First-principles data

As4Mg2SiSn (I-4), P(Si) center by r2SCAN+rVV10 with HSE06 band edges => no-phonon line energy for hole trapping by the defect in charge state 0 1.41 eV, reorganization energy for hole capture by the q = 0 defect 0.19 eV, ⟨ħω⟩ (h⁺ capture, initial q = 0) 26 meV, lower bound on the electron–phonon coupling strength (Huang–Rhys S) for hole capture at defect charge 0 7.4, classical barrier for nonradiative hole capture in charge state 0 1.91 eV, emission peak energy for radiative hole capture in charge state 0 1.21 eV
tetragonal FSY, V(Y) center by r2SCAN with HSE06 band edges (remark: further charges may be stable) => ZPL energy for electron capture by the -2 charge state 1.10 eV, Franck-Condon shift d_FC for capture of an electron by a center of charge -2 0.61 eV, mean phonon energy E_ph for capture of an electron by the -2 charge state 34 meV, S (Huang–Rhys, lower bound) for e⁻ capture at q = -2 17.8, classical barrier for nonradiative electron capture in the -2 charge state 0.10 eV, emission peak energy for radiative electron capture in charge state -2 0.49 eV
Na2BeB2O5 (C2/c), N on O's site, site 4e at 0 0.43 0.25 by r2SCAN with HSE06 band edges => ZPL energy for electron capture by the 0 charge state 3.44 eV, Franck-Condon shift d_FC for capture of an electron by a center of charge 0 1.66 eV, mean phonon energy E_ph for capture of an electron by the 0 charge state 106 meV, S (Huang–Rhys, lower bound) for e⁻ capture at q = 0 15.7, classical barrier for nonradiative electron capture in the 0 charge state 0.48 eV, emission peak energy for radiative electron capture in charge state 0 1.78 eV
CaN6 (Fddd), V(N) center, Wyckoff position 16g (0.12, 0.12, 0.5) by r2SCAN with HSE06 band edges => no-phonon line energy for hole trapping by the defect in charge state 0 3.49 eV, reorganization energy for hole capture by the q = 0 defect 1.22 eV, ⟨ħω⟩ (h⁺ capture, initial q = 0) 161 meV, classical barrier for nonradiative hole capture in charge state 0 1.05 eV, emission peak energy for radiative hole capture in charge state 0 2.26 eV
Ba2DySbO6 (Fm-3m), Dy vacancy by r2SCAN with HSE06 band edges (remark: further charges may be stable) => ZPL energy for electron capture by the +1 charge state 4.35 eV, Franck-Condon shift d_FC for capture of an electron by a center of charge +1 1.31 eV, mean phonon energy E_ph for capture of an electron by the +1 charge state 91 meV, classical barrier for nonradiative electron capture in the +1 charge state 1.75 eV, emission peak energy for radiative electron capture in charge state +1 3.03 eV, 300 K emission peak width (FWHM) for capture of a CBM electron by the +1 charge state 0.84 eV
MgO4Se (Cmcm), Cl(O) center, frac. coords [0, 0.24, 0.04], Wyckoff symbol 8f by r2SCAN with HSE06 band edges => no-phonon line energy for hole trapping by the defect in charge state 0 2.67 eV, reorganization energy for hole capture by the q = 0 defect 1.76 eV, ⟨ħω⟩ (h⁺ capture, initial q = 0) 39 meV, lower bound on the electron–phonon coupling strength (Huang–Rhys S) for hole capture at defect charge 0 45.4, classical barrier for nonradiative hole capture in charge state 0 0.12 eV, emission peak energy for radiative hole capture in charge state 0 0.91 eV
MgN2Zr (I4_1/amd), Ni(Zr) center by r2SCAN with HSE06 band edges (remark: further charges may be stable) => no-phonon line energy for hole trapping by the defect in charge state -1 0.82 eV, reorganization energy for hole capture by the q = -1 defect 0.43 eV, ⟨ħω⟩ (h⁺ capture, initial q = -1) 56 meV, lower bound on the electron–phonon coupling strength (Huang–Rhys S) for hole capture at defect charge -1 7.7, classical barrier for nonradiative hole capture in charge state -1 0.09 eV
2H-CuO2Y (P6_3/mmc), Mg(Cu) center by r2SCAN with HSE06 band edges => no-phonon line energy for hole trapping by the defect in charge state 0 2.51 eV, reorganization energy for hole capture by the q = 0 defect 0.76 eV, ⟨ħω⟩ (h⁺ capture, initial q = 0) 54 meV, classical barrier for nonradiative hole capture in charge state 0 1.00 eV, emission peak energy for radiative hole capture in charge state 0 1.75 eV, emission bandwidth at room temperature for hole capture by a center of charge 0 0.54 eV
Mg4P6N12S (I-43m), interstitial N by r2SCAN with HSE06 band edges => no-phonon line energy for hole trapping by the defect in charge state -1 3.42 eV, reorganization energy for hole capture by the q = -1 defect 1.33 eV, ⟨ħω⟩ (h⁺ capture, initial q = -1) 52 meV, lower bound on the electron–phonon coupling strength (Huang–Rhys S) for hole capture at defect charge -1 25.7, classical barrier for nonradiative hole capture in charge state -1 0.82 eV, emission peak energy for radiative hole capture in charge state -1 2.09 eV
Ruddlesden-Popper Al2La2O7Sr (I4/mmm), Sr(La) center by r2SCAN with HSE06 band edges (remark: further charges may be stable) => ZPL energy for electron capture by the 0 charge state 3.64 eV, Franck-Condon shift d_FC for capture of an electron by a center of charge 0 0.86 eV, mean phonon energy E_ph for capture of an electron by the 0 charge state 64 meV, S (Huang–Rhys, lower bound) for e⁻ capture at q = 0 13.4, classical barrier for nonradiative electron capture in the 0 charge state 2.25 eV, emission peak energy for radiative electron capture in charge state 0 2.78 eV
Sr5CaAl2O8F2 (Fmm2), Li on Ca's site by r2SCAN with HSE06 band edges (remark: further charges may be stable) => ZPL energy for electron capture by the 0 charge state 4.86 eV, Franck-Condon shift d_FC for capture of an electron by a center of charge 0 1.45 eV, mean phonon energy E_ph for capture of an electron by the 0 charge state 51 meV, S (Huang–Rhys, lower bound) for e⁻ capture at q = 0 28.3, classical barrier for nonradiative electron capture in the 0 charge state 2.00 eV, emission peak energy for radiative electron capture in charge state 0 3.41 eV
YSi3N5 (P212121), V on Y's site by r2SCAN with HSE06 band edges (remark: further charges may be stable) => no-phonon line energy for hole trapping by the defect in charge state -1 2.61 eV, reorganization energy for hole capture by the q = -1 defect 0.77 eV, ⟨ħω⟩ (h⁺ capture, initial q = -1) 66 meV, lower bound on the electron–phonon coupling strength (Huang–Rhys S) for hole capture at defect charge -1 11.8, emission peak energy for radiative hole capture in charge state -1 1.83 eV
Na2Sb4O7 (C2/c), Mg on Na's site by r2SCAN with HSE06 band edges => no-phonon line energy for hole trapping by the defect in charge state 0 2.86 eV, reorganization energy for hole capture by the q = 0 defect 1.63 eV, ⟨ħω⟩ (h⁺ capture, initial q = 0) 37 meV, lower bound on the electron–phonon coupling strength (Huang–Rhys S) for hole capture at defect charge 0 43.8, classical barrier for nonradiative hole capture in charge state 0 0.23 eV, emission peak energy for radiative hole capture in charge state 0 1.22 eV
P2PtS6 (C2), V(S) center, direct coordinates 0.24 0.84 0.24, Wyckoff symbol 4c by r2SCAN+rVV10 with HSE06 band edges (remark: further charges may be stable) => no-phonon line energy for hole trapping by the defect in charge state -1 1.20 eV, reorganization energy for hole capture by the q = -1 defect 0.19 eV, ⟨ħω⟩ (h⁺ capture, initial q = -1) 32 meV, lower bound on the electron–phonon coupling strength (Huang–Rhys S) for hole capture at defect charge -1 5.8, classical barrier for nonradiative hole capture in charge state -1 1.38 eV, emission peak energy for radiative hole capture in charge state -1 1.01 eV
BaGeO6Te (P312), Sb(Te) center by r2SCAN with HSE06 band edges (remark: further charges may be stable) => ZPL energy for electron capture by the 0 charge state 3.19 eV, Franck-Condon shift d_FC for capture of an electron by a center of charge 0 1.64 eV, mean phonon energy E_ph for capture of an electron by the 0 charge state 62 meV, S (Huang–Rhys, lower bound) for e⁻ capture at q = 0 26.6, classical barrier for nonradiative electron capture in the 0 charge state 0.36 eV, emission peak energy for radiative electron capture in charge state 0 1.54 eV
Cd4TeSeS2 (I-42m), S vacancy by r2SCAN+rVV10 with HSE06 band edges (remark: further charges may be stable) => ZPL energy for electron capture by the +1 charge state 0.99 eV, mean phonon energy E_ph for capture of an electron by the +1 charge state 12 meV, classical barrier for nonradiative electron capture in the +1 charge state 0.02 eV
As2SrZn2 (P-3m1), Zn(As) center by r2SCAN with HSE06 band edges => no-phonon line energy for hole trapping by the defect in charge state -1 0.60 eV, reorganization energy for hole capture by the q = -1 defect 0.26 eV, ⟨ħω⟩ (h⁺ capture, initial q = -1) 16 meV, lower bound on the electron–phonon coupling strength (Huang–Rhys S) for hole capture at defect charge -1 15.7, classical barrier for nonradiative hole capture in charge state -1 0.11 eV, emission peak energy for radiative hole capture in charge state -1 0.34 eV
Cl6DyNa3 (P2_1/c), V(Cl) center, on the 4e position, fractional coordinates 0.25, 0.69, 0.42 by r2SCAN+rVV10 with HSE06 band edges => no-phonon line energy for hole trapping by the defect in charge state 0 5.19 eV, reorganization energy for hole capture by the q = 0 defect 1.41 eV, ⟨ħω⟩ (h⁺ capture, initial q = 0) 21 meV, lower bound on the electron–phonon coupling strength (Huang–Rhys S) for hole capture at defect charge 0 67.4, classical barrier for nonradiative hole capture in charge state 0 2.55 eV, emission peak energy for radiative hole capture in charge state 0 3.79 eV
calcio-olivine (Ca2O4Si), Li(Ca) center, Wyckoff position 4a (0, 0, 0) by DD-RSH-CAM (remark: further charges may be stable) => ZPL energy for electron capture by the 0 charge state 5.47 eV, Franck-Condon shift d_FC for capture of an electron by a center of charge 0 1.61 eV, mean phonon energy E_ph for capture of an electron by the 0 charge state 76 meV, S (Huang–Rhys, lower bound) for e⁻ capture at q = 0 21.2, classical barrier for nonradiative electron capture in the 0 charge state 2.31 eV, emission peak energy for radiative electron capture in charge state 0 3.86 eV
Ag2Zn3F8 (C2/m), Ag on Zn's site, site 4h at 0 0.26 0.5 by r2SCAN with HSE06 band edges => ZPL energy for electron capture by the 0 charge state 1.89 eV, Franck-Condon shift d_FC for capture of an electron by a center of charge 0 0.93 eV, mean phonon energy E_ph for capture of an electron by the 0 charge state 40 meV, S (Huang–Rhys, lower bound) for e⁻ capture at q = 0 23.0, classical barrier for nonradiative electron capture in the 0 charge state 0.25 eV, emission peak energy for radiative electron capture in charge state 0 0.96 eV
titanite-type AlCaO5Ta, La(Ca) center by r2SCAN with HSE06 band edges (remark: further charges may be stable) => no-phonon line energy for hole trapping by the defect in charge state 0 4.80 eV, reorganization energy for hole capture by the q = 0 defect 0.99 eV, ⟨ħω⟩ (h⁺ capture, initial q = 0) 83 meV, classical barrier for nonradiative hole capture in charge state 0 3.69 eV, emission peak energy for radiative hole capture in charge state 0 3.82 eV, emission bandwidth at room temperature for hole capture by a center of charge 0 0.70 eV
BaF4Zn (Cmc2_1), Li(Zn) center by r2SCAN with HSE06 band edges (remark: further charges may be stable) => ZPL energy for electron capture by the 0 charge state 5.29 eV, Franck-Condon shift d_FC for capture of an electron by a center of charge 0 1.72 eV, mean phonon energy E_ph for capture of an electron by the 0 charge state 60 meV, S (Huang–Rhys, lower bound) for e⁻ capture at q = 0 28.5, classical barrier for nonradiative electron capture in the 0 charge state 1.87 eV, emission peak energy for radiative electron capture in charge state 0 3.58 eV
As4Ga4SZn (R3m), V(S) center by r2SCAN with HSE06 band edges => ZPL energy for electron capture by the +2 charge state 1.25 eV, Franck-Condon shift d_FC for capture of an electron by a center of charge +2 0.62 eV, mean phonon energy E_ph for capture of an electron by the +2 charge state 13 meV, S (Huang–Rhys, lower bound) for e⁻ capture at q = +2 48.8, classical barrier for nonradiative electron capture in the +2 charge state 0.16 eV, emission peak energy for radiative electron capture in charge state +2 0.64 eV
AgAlMg2Te4 (I-42m), vanadium-on-Mg substitution by r2SCAN+rVV10 with HSE06 band edges (remark: further charges may be stable) => ZPL energy for electron capture by the +1 charge state 1.68 eV, Franck-Condon shift d_FC for capture of an electron by a center of charge +1 0.27 eV, mean phonon energy E_ph for capture of an electron by the +1 charge state 22 meV, S (Huang–Rhys, lower bound) for e⁻ capture at q = +1 12.2, classical barrier for nonradiative electron capture in the +1 charge state 1.85 eV, emission peak energy for radiative electron capture in charge state +1 1.41 eV